Simulation summary

DFT-r2SCAN gives Al2Mn (Cmmm) a DOS at the Fermi level of 0.31 per eV per atom.

DFT-r2SCAN gives IrSc3Si3 (C2/m) a DOS at the Fermi level of 0.45 per eV per atom.

DFT-r2SCAN predicts that MgAg3Sn (Cmcm) has a DOS at the Fermi level of 0.27 per eV per atom.

DFT-r2SCAN gives Al4CuPtCa2 (Amm2) a DOS at the Fermi level of 0.39 per eV per atom.

DFT-r2SCAN gives AlBa3O5 (I4/mcm) a DOS at the Fermi level of 0.51 per eV per atom.

DFT-r2SCAN predicts that LaAlGe (lanthanum aluminum germanide) (I4_1md) has a DOS at the Fermi level of 0.12 per eV per atom.

DFT-r2SCAN gives Pd4Cu2Zn3 (P-3m1) a DOS at the Fermi level of 0.25 per eV per atom.

r²SCAN+rVV10 predicts that BiAg5Te6 (C2/m) has a DOS at the Fermi level of 0.53 per eV per atom.

DFT-r2SCAN predicts that Au6AgCuBa2 (C2/m) has a DOS at the Fermi level of 0.32 per eV per atom.

r²SCAN+rVV10 gives Bi2La4SbAs (P2/m) a DOS at the Fermi level of 0.071 per eV per atom.

DFT-r2SCAN gives Os4NdAs12 (Im-3) a DOS at the Fermi level of 0.51 per eV per atom.

DFT-r2SCAN gives InY2 (Pnma) a DOS at the Fermi level of 0.73 per eV per atom.